DFT results

Formula & Symmetry & Method & Result \\
\hline
BaGeV2O8 & C2/m & DFT (r2SCAN) & conventional cell volume (Z = 2) 351.8 Å³ \\
tetragonal FeNPtV$_{2}$ & P4/mmm & DFT (r2SCAN) & cell volume V (Z = 1) 59.70 Å³; volume per atom 11.94 Å³ \\